Cs₂GaVBr₆ (#225) by r2SCAN+U+rVV10 -> energy above the convex hull 127 meV atom⁻¹, calculated density 4.38 g/cm3
Y₆PtSn₂ (#189) by r²SCAN -> tin 5p occupation number per atom 3.2, centroid of the occupied Sn 5p PDOS (EF = 0) -2.00 eV
Ba₄Hf₃O₁₀ (#139), potassium substituting for barium, site 4e at 0 0 0.3 by r2SCAN with HSE06 band edges -> zero-phonon transition energy for electron capture by the q = 0 defect 4.49 eV, Franck–Condon relaxation energy on electron trapping by the 0 charge state 1.07 eV, average phonon energy for electron capture in charge state 0 46 meV, lower-bound estimate of the Huang–Rhys parameter S for electron trapping in charge state 0 23.3, classical activation energy for non-radiative electron capture by a centre of charge 0 2.74 eV, PL peak position for radiative electron capture by the 0 charge state 3.42 eV
Y4GaSn (C2/c) by r²SCAN -> μ_Ga -0.03 Bohr magnetons, μ_Sn -0.07 Bohr magnetons
Ti₃Fe₂Co (#164) by r²SCAN -> DOS at EF 0.40 per eV per atom
ZrAs4O12 (Pbcn) by HSE -> computed Eg^dir 5.09 eV
LaFe2P2 (I4/mmm) by r²SCAN (remark: The state that began with all its spins parallel has lost its moments, and lies 107 meV per spin above this order in r2SCAN, which is far less than parallel spins do in the model. So its spins don't follow the model, and none of these values can be relied on) -> average iron spin moment with its induced spin polarisation included 2.36 Bohr magnetons
zinc aluminum selenide (#82), free holes by HSE06 with spin–orbit coupling -> Seebeck coefficient at 900 K and a carrier concentration of 1e+18 cm⁻³ 762 μV K⁻¹, Seebeck coefficient at 900 K and a carrier concentration of 1e+19 cm⁻³ 564 μV K⁻¹, Seebeck coefficient at 900 K and a carrier concentration of 1e+20 cm⁻³ 367 μV K⁻¹, Seebeck coefficient at 900 K and a carrier concentration of 1e+21 cm⁻³ 183 μV K⁻¹
SrYScTe₄ (#62) by r²SCAN -> calculated density 5.28 g/cm3, energy relative to the most stable decomposition products 4 meV atom⁻¹, cohesive energy 4.42 eV per atom
Ag₄ZnAl₃ (#139) by r²SCAN -> mean interband ε″ (800–2500 nm) 40
C₆H₆BrFeNO₃S₂ (#14) by r2SCAN+rVV10 -> average partial charge on nitrogen by Bader partitioning -1.29 e, average partial charge on hydrogen by Bader partitioning 0.07 e, average partial charge on iron by Bader partitioning 0.97 e, average partial charge on carbon by Bader partitioning 0.67 e, average partial charge on oxygen by Bader partitioning -1.19 e, average partial charge on sulfur by Bader partitioning -0.01 e
CaB2HfO6 (R-3c) by r²SCAN -> lowest zone-center optical phonon frequency (negative if imaginary) 48.84 cm⁻¹, orientationally averaged electronic relative permittivity εr,∞ 3.179, direction-averaged n(0) 1.783, linear birefringence (e-ray index minus o-ray index) -0.120
YMg₆Zn₂ (#123) by r²SCAN -> unscreened Drude plasma frequency ħω_p 5.95 eV, lowest principal unscreened plasma frequency 5.26 eV, lowest bulk plasmon energy 11.70 eV, plasmonic quality factor −ε1/ε2 at 633 nm 0.91, solar absorptivity of the opaque material 22 %, fraction of daylight transmitted by a 10-nm-thick film 18 %
LiYSeS (R3m) by r²SCAN -> nearest-neighbour Y–S distance 2.74 Å, nearest-neighbour Li–Se distance 2.78 Å
nickel stannate (#148), (0001) surface plane by r²SCAN -> E_vac − E_VBM 5.64 eV
TiV₃O₉ (#14) by r2SCAN+U (remark: the magnetic order is undecided) -> largest site-resolved magnetic moment 0.69 Bohr magnetons, magnetization 0.07 T, energy of the lowest non-ferromagnetic order relative to the ferromagnetic state 0.0 meV per magnetic atom